ErNiSi2 (Cmcm) / r²SCAN / 11 component of the elastic stiffness tensor in Voigt notation: 202 GPa / 12 component of the elastic stiffness tensor in Voigt notation: 100 GPa / 13 component of the elastic stiffness tensor in Voigt notation: 72.4 GPa / 22 component of the elastic stiffness tensor in Voigt notation: 215 GPa / 23 component of the elastic stiffness tensor in Voigt notation: 119 GPa / 33 component of the elastic stiffness tensor in Voigt notation: 235 GPa
Tl2Zn(H2P2O7)2·2H2O (P-1) / r²SCAN / 45 component of the elastic stiffness tensor in Voigt notation: 0.3 GPa / 46 component of the elastic stiffness tensor in Voigt notation: 0.6 GPa / 56 component of the elastic stiffness tensor in Voigt notation: 0.5 GPa
TiNbO4 (P2_1/c) / r2SCAN+U / 11 component of the elastic stiffness tensor in Voigt notation: 318 GPa / 12 component of the elastic stiffness tensor in Voigt notation: 181 GPa / 13 component of the elastic stiffness tensor in Voigt notation: 140 GPa / 22 component of the elastic stiffness tensor in Voigt notation: 286 GPa / 23 component of the elastic stiffness tensor in Voigt notation: 170 GPa / 33 component of the elastic stiffness tensor in Voigt notation: 333 GPa
ordered Hf0.75Zr0.25O2 (P-1) / r²SCAN / 11 component of the elastic stiffness tensor in Voigt notation: 339 GPa / 12 component of the elastic stiffness tensor in Voigt notation: 95.3 GPa / 13 component of the elastic stiffness tensor in Voigt notation: 179 GPa / 22 component of the elastic stiffness tensor in Voigt notation: 273 GPa / 23 component of the elastic stiffness tensor in Voigt notation: 170 GPa / 33 component of the elastic stiffness tensor in Voigt notation: 421 GPa
Na6U2Mo4O21 (P-1) / r²SCAN / 44 component of the elastic stiffness tensor in Voigt notation: 24.9 GPa / 55 component of the elastic stiffness tensor in Voigt notation: 27.2 GPa / 66 component of the elastic stiffness tensor in Voigt notation: 19.3 GPa / 14 component of the elastic stiffness tensor in Voigt notation: 2.9 GPa / 15 component of the elastic stiffness tensor in Voigt notation: -12.4 GPa / 16 component of the elastic stiffness tensor in Voigt notation: -2.5 GPa
IrSiS (P2_1) / r²SCAN / 11 component of the elastic stiffness tensor in Voigt notation: 337 GPa / 12 component of the elastic stiffness tensor in Voigt notation: 84.2 GPa / 13 component of the elastic stiffness tensor in Voigt notation: 95.3 GPa / 22 component of the elastic stiffness tensor in Voigt notation: 378 GPa / 23 component of the elastic stiffness tensor in Voigt notation: 84.5 GPa / 33 component of the elastic stiffness tensor in Voigt notation: 356 GPa
AgBi2InS5 (Cmc21) / r²SCAN / 11 component of the elastic stiffness tensor in Voigt notation: 96.0 GPa / 12 component of the elastic stiffness tensor in Voigt notation: 33.5 GPa / 13 component of the elastic stiffness tensor in Voigt notation: 23.0 GPa / 22 component of the elastic stiffness tensor in Voigt notation: 47.9 GPa / 23 component of the elastic stiffness tensor in Voigt notation: 25.2 GPa / 33 component of the elastic stiffness tensor in Voigt notation: 58.2 GPa
ordered Ba1.5Sr0.5Ni (C2/m) / r2SCAN+rVV10 / 46 component of the elastic stiffness tensor in Voigt notation: -1.7 GPa
Dy3CuGeS7 (P63) / r²SCAN / 11 component of the elastic stiffness tensor in Voigt notation: 134 GPa / 12 component of the elastic stiffness tensor in Voigt notation: 42.8 GPa / 13 component of the elastic stiffness tensor in Voigt notation: 56.1 GPa / 33 component of the elastic stiffness tensor in Voigt notation: 67.4 GPa / 44 component of the elastic stiffness tensor in Voigt notation: 41.1 GPa
SrCa2CuF8 (P-1) / r²SCAN / 45 component of the elastic stiffness tensor in Voigt notation: -2.4 GPa / 46 component of the elastic stiffness tensor in Voigt notation: -2.4 GPa / 56 component of the elastic stiffness tensor in Voigt notation: 1.7 GPa
AgCrTeO6 (Cc) / r2SCAN and HSE06 / 46 component of the elastic stiffness tensor in Voigt notation: -2.5 GPa
C11H10ClNO2S (P-1) / r2SCAN+rVV10 / 44 component of the elastic stiffness tensor in Voigt notation: 5.2 GPa / 55 component of the elastic stiffness tensor in Voigt notation: 7.4 GPa / 66 component of the elastic stiffness tensor in Voigt notation: 4.2 GPa / 14 component of the elastic stiffness tensor in Voigt notation: -1.2 GPa / 15 component of the elastic stiffness tensor in Voigt notation: 4.2 GPa / 16 component of the elastic stiffness tensor in Voigt notation: -1.7 GPa
TiAu6In (C2/m) / r²SCAN / 44 component of the elastic stiffness tensor in Voigt notation: 41.0 GPa / 55 component of the elastic stiffness tensor in Voigt notation: 29.6 GPa / 66 component of the elastic stiffness tensor in Voigt notation: 42.8 GPa / 15 component of the elastic stiffness tensor in Voigt notation: -14.4 GPa / 25 component of the elastic stiffness tensor in Voigt notation: -3.4 GPa / 35 component of the elastic stiffness tensor in Voigt notation: 6.3 GPa
Y4CoZn3 (P4/mmm) / r²SCAN / 11 component of the elastic stiffness tensor in Voigt notation: 106 GPa / 12 component of the elastic stiffness tensor in Voigt notation: 45.6 GPa / 13 component of the elastic stiffness tensor in Voigt notation: 49.8 GPa / 33 component of the elastic stiffness tensor in Voigt notation: 101 GPa / 44 component of the elastic stiffness tensor in Voigt notation: 47.6 GPa / 66 component of the elastic stiffness tensor in Voigt notation: 46.1 GPa
HgP2 (Pna2_1) / r²SCAN / 11 component of the elastic stiffness tensor in Voigt notation: 110 GPa / 12 component of the elastic stiffness tensor in Voigt notation: 48.9 GPa / 13 component of the elastic stiffness tensor in Voigt notation: 44.9 GPa / 22 component of the elastic stiffness tensor in Voigt notation: 88.0 GPa / 23 component of the elastic stiffness tensor in Voigt notation: 44.5 GPa / 33 component of the elastic stiffness tensor in Voigt notation: 93.5 GPa
Sc2HfGa9 (P4/mmm) / r²SCAN / 11 component of the elastic stiffness tensor in Voigt notation: 152 GPa / 12 component of the elastic stiffness tensor in Voigt notation: 58.9 GPa / 13 component of the elastic stiffness tensor in Voigt notation: 58.1 GPa / 33 component of the elastic stiffness tensor in Voigt notation: 152 GPa / 44 component of the elastic stiffness tensor in Voigt notation: 28.5 GPa / 66 component of the elastic stiffness tensor in Voigt notation: 28.7 GPa
LiC6 (P6/mmm) / r²SCAN / 11 component of the elastic stiffness tensor in Voigt notation: 966 GPa / 12 component of the elastic stiffness tensor in Voigt notation: 146 GPa / 13 component of the elastic stiffness tensor in Voigt notation: 0.1 GPa / 33 component of the elastic stiffness tensor in Voigt notation: 74.7 GPa / 44 component of the elastic stiffness tensor in Voigt notation: 18.6 GPa; vs measured: C33 88.6 GPa (stage 1, inelastic neutron scattering), C44 17.3 GPa (stage 1, phonon dispersion)
C13H16BNO2 (C2/c) / r2SCAN+rVV10 / 46 component of the elastic stiffness tensor in Voigt notation: 0.2 GPa
C4H14O6P2Sn (P2_1/c) / r2SCAN+rVV10 / 46 component of the elastic stiffness tensor in Voigt notation: 3.5 GPa
InGeF7 (P2_1) / r²SCAN / 46 component of the elastic stiffness tensor in Voigt notation: 7.9 GPa
SrFe2(SO3)4 (P2/m) / r2SCAN+U / 46 component of the elastic stiffness tensor in Voigt notation: -3.4 GPa
SrGa2(SeO3)4 (P-1) / r²SCAN / 45 component of the elastic stiffness tensor in Voigt notation: 6.3 GPa / 46 component of the elastic stiffness tensor in Voigt notation: 0.1 GPa / 56 component of the elastic stiffness tensor in Voigt notation: 4.3 GPa
Ag7AlF12 (P-1) / r²SCAN / 45 component of the elastic stiffness tensor in Voigt notation: -2.2 GPa / 46 component of the elastic stiffness tensor in Voigt notation: -2.8 GPa / 56 component of the elastic stiffness tensor in Voigt notation: 3.4 GPa
SnF4 (I4_1/a) / r²SCAN / 16 component of the elastic stiffness tensor in Voigt notation: 6.2 GPa
C4H5ON2Br (P-1) / r2SCAN+rVV10 / 11 component of the elastic stiffness tensor in Voigt notation: 29.0 GPa / 12 component of the elastic stiffness tensor in Voigt notation: 9.2 GPa / 13 component of the elastic stiffness tensor in Voigt notation: 12.0 GPa / 22 component of the elastic stiffness tensor in Voigt notation: 27.1 GPa / 23 component of the elastic stiffness tensor in Voigt notation: 4.0 GPa / 33 component of the elastic stiffness tensor in Voigt notation: 16.6 GPa
Zr6NiSn2H10 (P-62c) / r²SCAN / 11 component of the elastic stiffness tensor in Voigt notation: 205 GPa / 12 component of the elastic stiffness tensor in Voigt notation: 85.3 GPa / 13 component of the elastic stiffness tensor in Voigt notation: 90.4 GPa / 33 component of the elastic stiffness tensor in Voigt notation: 210 GPa / 44 component of the elastic stiffness tensor in Voigt notation: 51.5 GPa
Ca2Rh4PtB4 (Fmmm) / r²SCAN / 11 component of the elastic stiffness tensor in Voigt notation: 352 GPa / 12 component of the elastic stiffness tensor in Voigt notation: 93.3 GPa / 13 component of the elastic stiffness tensor in Voigt notation: 96.9 GPa / 22 component of the elastic stiffness tensor in Voigt notation: 258 GPa / 23 component of the elastic stiffness tensor in Voigt notation: 125 GPa / 33 component of the elastic stiffness tensor in Voigt notation: 374 GPa
RuS3O9 (Cc) / r²SCAN / 11 component of the elastic stiffness tensor in Voigt notation: 63.3 GPa / 12 component of the elastic stiffness tensor in Voigt notation: 21.7 GPa / 13 component of the elastic stiffness tensor in Voigt notation: 8.4 GPa / 22 component of the elastic stiffness tensor in Voigt notation: 50.3 GPa / 23 component of the elastic stiffness tensor in Voigt notation: 16.2 GPa / 33 component of the elastic stiffness tensor in Voigt notation: 65.9 GPa
ordered Ba0.5Ca0.5AuIn (P-3m1) / r²SCAN / 11 component of the elastic stiffness tensor in Voigt notation: 94.9 GPa / 12 component of the elastic stiffness tensor in Voigt notation: 53.2 GPa / 13 component of the elastic stiffness tensor in Voigt notation: 29.4 GPa / 33 component of the elastic stiffness tensor in Voigt notation: 53.5 GPa / 44 component of the elastic stiffness tensor in Voigt notation: 10.4 GPa / 14 component of the elastic stiffness tensor in Voigt notation: 1.2 GPa
PdAuSe4 (P2/m) / r²SCAN / 11 component of the elastic stiffness tensor in Voigt notation: 44.4 GPa / 12 component of the elastic stiffness tensor in Voigt notation: 28.1 GPa / 13 component of the elastic stiffness tensor in Voigt notation: 13.8 GPa / 22 component of the elastic stiffness tensor in Voigt notation: 125 GPa / 23 component of the elastic stiffness tensor in Voigt notation: 29.3 GPa / 33 component of the elastic stiffness tensor in Voigt notation: 58.9 GPa
SrYMg2Au4 (R-3m) / r²SCAN / 11 component of the elastic stiffness tensor in Voigt notation: 111 GPa / 12 component of the elastic stiffness tensor in Voigt notation: 57.5 GPa / 13 component of the elastic stiffness tensor in Voigt notation: 43.9 GPa / 33 component of the elastic stiffness tensor in Voigt notation: 65.1 GPa / 44 component of the elastic stiffness tensor in Voigt notation: 27.2 GPa / 14 component of the elastic stiffness tensor in Voigt notation: -4.4 GPa
Y5Ga2Bi2 (Cmce) / r2SCAN+rVV10 / 11 component of the elastic stiffness tensor in Voigt notation: 126 GPa / 12 component of the elastic stiffness tensor in Voigt notation: 36.2 GPa / 13 component of the elastic stiffness tensor in Voigt notation: 34.5 GPa / 22 component of the elastic stiffness tensor in Voigt notation: 128 GPa / 23 component of the elastic stiffness tensor in Voigt notation: 31.7 GPa / 33 component of the elastic stiffness tensor in Voigt notation: 125 GPa